Computed values

compound  space group  theory  result
FeIn2PuO8  Cmmm  r²SCAN+U  mean Fe on-site force constant 200 N/m; mean In on-site force constant 254 N/m; mean Pu on-site force constant 749 N/m; mean O on-site force constant 176 N/m
Zr5Ga  P4/mmm  r2SCAN  real part of the dielectric function at 633 nm -5.1; Im(ε) at 633 nm 20
CaBiSc2O6  R3  r2SCAN  me* 6.80 m₀
AgTcH2F8  P-1  r²SCAN+rVV10 shifted to the HSE06 gap  calculated E_onset − Eg 0.37 eV; threshold energy for direct absorption of 10 per micrometer 2.13 eV; α_direct at λ = 589 nm 3.5 per μm; ideal solar cell efficiency η (thickness L = 0.5 μm, direct absorption) 14.4 %